Simulation summary

Task: estimate the r2SCAN result for Ba3Si6O12N2 (P-3).
Answer: compressive thermal stress along a per unit temperature rise in a fixed cell at 300 K 1.9 MPa/K, b-axis thermal pressure coefficient at 300 K 1.9 MPa/K and c-axis thermal pressure coefficient at 300 K 2.1 MPa/K

Q: What does r2SCAN give for yttrium scandate (Ibca)?
A: The compressive thermal stress along a per unit temperature rise in a fixed cell at 300 K is 3.5 MPa/K, the b-axis thermal pressure coefficient at 300 K is 3.7 MPa/K and the c-axis thermal pressure coefficient at 300 K is 3.6 MPa/K.

Task: estimate the r2SCAN result for ZrGd2O5 (Cmcm).
Answer: compressive thermal stress along a per unit temperature rise in a fixed cell at 300 K 1.9 MPa/K, b-axis thermal pressure coefficient at 300 K 1.6 MPa/K and c-axis thermal pressure coefficient at 300 K 1.9 MPa/K